At the RPBE level, full-Heusler Ni2TiSn shows a cell volume V (16 atoms) of 235.7 Å³. At the r²SCAN level, InN [P42/mnm] shows a unit-cell volume (8 atoms) of 130.8 Å³. According to r²SCAN, tetragonal Sc3AuO [P4/mbm] has a unit cell volume of 165.4 Å³ and a number of formula units Z of 2. At the HSE level, AlB2-type CrB2 shows a cell volume V (Z = 1) of 23.82 Å³. According to r²SCAN, tetragonal Ti3O4 [I4/mmm] has a volume of the conventional unit cell (Z = 2) of 139.4 Å³ and a volume per atom of 9.960 Å³. According to r²SCAN, trigonal LiScTeSe [P3m1] has a volume of the unit cell (Z = 1) of 102.4 Å³. According to rev-vdW-DF2, monoclinic NbCr2Se2S4 [Cm] has a unit cell volume (18 atoms) of 336.9 Å³ and a volume per atom of 18.72 Å³. At the r²SCAN level, Pt2Pd2CoNi3 [C2/m] shows a unit cell volume (16 atoms) of 209.9 Å³ and a volume per atom of 13.12 Å³. According to r2SCAN+D3(BJ), monoclinic C5H7N3O3 [P2_1/c] has a cell volume of 654.4 Å³ and a number of atoms in the cell of 72. At the rVV10 level, monoclinic InCl2I [C2/m] shows a unit cell volume (Z = 4) of 569.6 Å³. At the r2SCAN+rVV10 level, triclinic (HCl)(AsCl4)(Cl2)Cl [P-1] shows a unit cell volume (20 atoms) of 528.6 Å³. At the r2SCAN+SOC level, tetragonal TiZrZn2 [P4/mmm] shows a unit cell volume of 66.92 Å³, a number of formula units Z of 1 and a volume per atom of 16.73 Å³. According to PET-OMat-S (machine-learned potential), orthorhombic Ag3Zn3Ge2 [Pmm2] has a unit cell volume of 137.6 Å³ and a number of formula units Z of 1. At the r2SCAN+rVV10 level, monoclinic CuSb2F8 [C2/m] shows a volume of the conventional unit cell (Z = 2) of 330.0 Å³ and a volume per atom of 15.00 Å³. According to r2SCAN+rVV10, triclinic Ca4ZrSi4O14·5H2O [P1] has a unit cell volume (38 atoms) of 380.8 Å³. According to LDA, tetragonal MgAg2SnS4 [I-4] has a conventional cell volume of 357.9 Å³ and a number of atoms in the cell of 16. According to GGA-PBEsol, hexagonal Cs4RbKAs2 [P-6m2] has a unit-cell volume of 347.9 Å³, a number of atoms in the cell of 8 and a volume per atom of 43.48 Å³. At the GGA-PBEsol level, monoclinic K2Tl3InBr6 [C2] shows a unit-cell volume of 842.2 Å³, a number of atoms in the cell of 24 and a volume per atom of 35.09 Å³. At the GGA-PBEsol level, tetragonal Ba2In2MnO6 [I4/mmm] shows a cell volume of 334.6 Å³ and a number of formula units Z of 2. At the PET-OMat-S (machine-learned potential) level, orthorhombic In2AsSb [C222] shows a unit cell volume (8 atoms) of 207.7 Å³. According to r²SCAN, monoclinic Cs2CdP2O7 [C2/c] has a cell volume V (48 atoms) of 755.5 Å³. At the MEAM (force field) level, orthorhombic CrFeCoNi [Pmm2] shows a unit cell volume of 45.61 Å³ and a number of atoms in the cell of 4. According to HSE, tetragonal Ti5WZn2 [I4/mmm] has a unit cell volume (16 atoms) of 257.9 Å³. According to SevenNet-l3i5 (machine-learned potential), monoclinic Na4H2O2BrCl [Pm] has a volume of the conventional unit cell (Z = 1) of 168.6 Å³.